Calculated properties

DFT (r2SCAN) gives ScReZn (space group Cmcm, no. 63) a volumetric mass density of 9.85 g/cc, a formation energy with respect to competing phases of 101 meV/atom, an E_coh of 4.64 eV/atom and an electronic DOS g(E_F) of 0.55 per eV per atom. DFT-PBEsol predicts that PbGe3O8 (space group Immm, no. 71) has a polycrystalline longitudinal elastic wave velocity v_l of 6.447 km s⁻¹, a polycrystalline shear wave velocity of 3.361 km s⁻¹ and a Debye temperature Θ_D from the average sound velocity of 509.9 K. r2SCAN+U gives Fe2VO5 (space group P4122) a largest altermagnetic splitting between spin-up and spin-down bands of 0.46 eV, an average altermagnetic (AM) splitting of opposite-spin bands of 0.165 eV and a stabilization energy of the best altermagnetic state over the best non-altermagnetic state of 20.7 meV per magnetic atom. r2SCAN+U+rVV10 predicts that CrAsO4 (chromium arsenate) (space group P21/c, no. 14) has a net magnetic moment μ of 0.00 μ_B/atom. DFT-PBE predicts that Tl5Se2I (space group I4/mcm) has a calculated smallest direct band-gap energy E_g,dir of 0.72 eV. an optimally tuned hybrid (PBE-based, with a spin-orbit correction) gives Ga2SiO5 (space group P-1, no. 2) a calculated direct–fundamental bandgap difference (optimally tuned hybrid functional) of 0.06 eV. PET-OMat-S (machine-learned potential) predicts that AuZnAs (space group F-43m, no. 216) (remark: doubtful: the cell is unstable against strain in DFT) has a second-order elastic constant C11 of 61.80 GPa, a second-order elastic constant C12 of 82.82 GPa and a second-order elastic constant C44 of -516.0 GPa. DFT-PBEsol gives NbTaN2 (space group P-3m1, no. 164) (remark: without LO-TO splitting) a highest optical phonon frequency at Γ of 556 1/cm.